Computed values

crystal, symmetry, functional, result
KPrS2, R-3m, r2SCAN+rVV10, phonon entropy Sph(50 K) 13.6 J/(mol K); phonon entropy Sph(100 K) 45.6 J/(mol K); phonon entropy Sph(200 K) 99.2 J/(mol K); phonon entropy Sph(298 K) 135.6 J/(mol K); phonon entropy Sph(600 K) 203.2 J/(mol K); phonon entropy Sph(1000 K) 253.6 J/(mol K)
MnGeSe3, P21/m, r2SCAN+rVV10, phonon entropy Sph(50 K) 25.0 J/(mol K); phonon entropy Sph(100 K) 71.5 J/(mol K); phonon entropy Sph(200 K) 142.5 J/(mol K); phonon entropy Sph(298 K) 189.0 J/(mol K); phonon entropy Sph(600 K) 274.0 J/(mol K); phonon entropy Sph(1000 K) 337.0 J/(mol K)
YBiTe3, P21/m, r2SCAN+rVV10, phonon entropy Sph(50 K) 48.5 J/(mol K); phonon entropy Sph(100 K) 110.0 J/(mol K); phonon entropy Sph(200 K) 188.5 J/(mol K); phonon entropy Sph(298 K) 237.0 J/(mol K); phonon entropy Sph(600 K) 323.0 J/(mol K); phonon entropy Sph(1000 K) 386.5 J/(mol K)
Sn2MoF8, P-1, r2SCAN+U+rVV10, phonon entropy Sph(50 K) 44 J/(mol K); phonon entropy Sph(100 K) 117 J/(mol K); phonon entropy Sph(200 K) 239 J/(mol K); phonon entropy Sph(298 K) 328 J/(mol K); phonon entropy Sph(600 K) 505 J/(mol K); phonon entropy Sph(1000 K) 642 J/(mol K)
Ca2LuNbO6, P21/c, r²SCAN, phonon entropy Sph(50 K) 12 J/(mol K); phonon entropy Sph(100 K) 52 J/(mol K); phonon entropy Sph(200 K) 138 J/(mol K); phonon entropy Sph(298 K) 211 J/(mol K); phonon entropy Sph(600 K) 365 J/(mol K); phonon entropy Sph(1000 K) 488 J/(mol K)
LaY2ScSe6, R3, r2SCAN+rVV10, phonon entropy Sph(50 K) 56 J/(mol K); phonon entropy Sph(100 K) 154 J/(mol K); phonon entropy Sph(200 K) 298 J/(mol K); phonon entropy Sph(298 K) 391 J/(mol K); phonon entropy Sph(600 K) 562 J/(mol K); phonon entropy Sph(1000 K) 689 J/(mol K)
C12H10Cl2HgN2O4, P-1, r2SCAN+rVV10, phonon entropy Sph(100 K) 161 J/(mol K); phonon entropy Sph(200 K) 307 J/(mol K); phonon entropy Sph(298 K) 422 J/(mol K); phonon entropy Sph(600 K) 713 J/(mol K); phonon entropy Sph(1000 K) 1004 J/(mol K)
PbTe2, Pa-3, r2SCAN+rVV10, phonon entropy Sph(50 K) 47.1 J/(mol K); phonon entropy Sph(100 K) 88.5 J/(mol K); phonon entropy Sph(200 K) 136.8 J/(mol K); phonon entropy Sph(298 K) 166.2 J/(mol K); phonon entropy Sph(600 K) 218.1 J/(mol K); phonon entropy Sph(1000 K) 256.2 J/(mol K)
FeSn2(BO3)2, C2/m, r2SCAN+U+rVV10, phonon entropy Sph(50 K) 25 J/(mol K); phonon entropy Sph(100 K) 69 J/(mol K); phonon entropy Sph(200 K) 154 J/(mol K); phonon entropy Sph(298 K) 222 J/(mol K); phonon entropy Sph(600 K) 373 J/(mol K); phonon entropy Sph(1000 K) 500 J/(mol K)
Ag3NbTe4, P-43m, r2SCAN+rVV10, phonon entropy Sph(50 K) 72.8 J/(mol K); phonon entropy Sph(100 K) 159.2 J/(mol K); phonon entropy Sph(200 K) 277.6 J/(mol K); phonon entropy Sph(298 K) 353.6 J/(mol K); phonon entropy Sph(600 K) 490.4 J/(mol K); phonon entropy Sph(1000 K) 592.0 J/(mol K)
quadruple perovskite CaCu3Mn4O12, Im-3, r2SCAN+U, phonon entropy Sph(50 K) 8 J/(mol K); phonon entropy Sph(100 K) 54 J/(mol K); phonon entropy Sph(200 K) 190 J/(mol K); phonon entropy Sph(298 K) 322 J/(mol K); phonon entropy Sph(600 K) 616 J/(mol K); phonon entropy Sph(1000 K) 858 J/(mol K)
AgZnAlF6, P-31c, r²SCAN, phonon entropy Sph(50 K) 27.0 J/(mol K); phonon entropy Sph(100 K) 72.9 J/(mol K); phonon entropy Sph(200 K) 157.5 J/(mol K); phonon entropy Sph(298 K) 225.9 J/(mol K); phonon entropy Sph(600 K) 366.3 J/(mol K); phonon entropy Sph(1000 K) 477.0 J/(mol K)